According to DFT (r2SCAN), Li2Ca2P6O18·8H2O (P-1) has a formation energy of -1.9 eV per atom. At the DFT (r2SCAN) level, α-MgCl2 (No. 166) shows a formation energy of -2.2 eV per atom. Experiment gives MgCl2 (R-3m) a formation enthalpy of -641.32 kJ/mol (298.15 K). According to hybrid DFT (HSE06), AgIn2AsSe2 (I-4m2) has a formation energy of -0.5 eV per atom. At the DFT (r2SCAN) level, MgSc (No. 129) shows a formation energy of 0.0 eV per atom. At the r²SCAN+U level, AcMn3Cr4O12 (Im-3) shows a formation energy of -2.5 eV per atom. At the rev-vdW-DF2 level, W3TiS7Se (No. 156) shows a formation energy of -1.0 eV per atom. According to DFT (r2SCAN), ZnCu2Pd6 (No. 12) has a formation energy of -0.2 eV per atom. At the DFT (r2SCAN) level, CeCuNTe (P4/nmm) shows a formation energy of -1.1 eV per atom.